First-principles data

Ga2B2N3P (R3m) | r2SCAN+rVV10 | unit cell volume (hexagonal axes): 245.7 Å³ | number of formula units Z: 3 | volume per atom: 10.24 Å³
La2YbSb4 (P-4m2) | DFT-r2SCAN | unit cell volume (Z = 1): 232.1 Å³
KRhTe2 (C2/m) | DFT-r2SCAN | unit cell volume (8 atoms): 225.3 Å³ | volume per atom: 28.16 Å³
NaCuNb2S4 (P3m1) | DFT-r2SCAN | unit cell volume (Z = 1): 137.5 Å³
Y2Sc2AlN5 (Cm) | DFT-PBEsol | unit cell volume (Z = 2): 242.0 Å³
Ba4PBiO (I4mm) | PET-OMAD-S (machine-learned potential) | unit cell volume: 478.2 Å³ | number of formula units Z: 2
aluminum monoselenide (Pnnm) | DFT-HSE06 | unit cell volume: 213.9 Å³ | number of atoms in the cell: 8
Sc5Sb2 (Cmcm) | DFT-r2SCAN | unit cell volume (28 atoms): 657.2 Å³ | volume per atom: 23.47 Å³
Ag2SbOF5 (Imm2) | DFT-PBEsol (remark: doubtful: two programs disagree under PBEsol) | unit cell volume: 337.0 Å³ | number of formula units Z: 2
Hf4GaGeB2 (P-6m2) | DFT-r2SCAN | unit cell volume: 138.0 Å³ | number of formula units Z: 1
iridium diboride (Pmmn) | MACE-MPA-0 (machine-learned potential) (remark: doubtful: it relaxed to a cell whose proportions differ from the given one's by over 8%) | unit cell volume (Z = 2): 56.42 Å³ | volume per atom: 9.404 Å³
beta-gallium(III) oxide (C2/m) | DFT-PBEsol | unit cell volume: 212.0 Å³ | number of formula units Z: 4 | volume per atom: 10.60 Å³
Be2SeTe (I-42d) | SevenNet-0 (machine-learned potential) | unit cell volume: 320.8 Å³ | number of formula units Z: 4
KNaHg2Cl6 (Pmc21) | r2SCAN+rVV10 | unit cell volume: 512.8 Å³ | number of atoms in the cell: 20
CaAg (P4/mmm) | DFT-PBEsol | unit cell volume: 48.13 Å³ | number of atoms in the cell: 2
Ba2BiAsO6 (Fm-3m) | DFT-PBEsol | unit cell volume (Z = 4): 574.7 Å³
aluminum (P6/mmm) | DFT-r2SCAN | unit cell volume (1 atom): 18.27 Å³
Ti5Ir (C2/m) | r2SCAN+D3(BJ)-ATM | unit cell volume (Z = 2): 192.1 Å³
pyrite-type osmium diselenide | DFT-r2SCAN | unit cell volume (12 atoms): 213.5 Å³
rock-salt lithium chloride | DFT-PBEsol | unit cell volume (8 atoms): 129.6 Å³
LaZn3Ge (I4mm) | DFT-r2SCAN | unit cell volume (Z = 2): 192.7 Å³
GdRh2 (Fd-3m) | vdW-DF2 | unit cell volume (24 atoms): 471.6 Å³
In2CO (R-3m) | MACE-MPA-0 (machine-learned potential) | unit cell volume (hexagonal axes, 12 atoms): 169.5 Å³
CrRhNi2 (F222) | DFT-PBEsol (remark: doubtful: it relaxed to a cell whose proportions differ from the given one's by over 8%) | unit cell volume (Z = 4): 183.1 Å³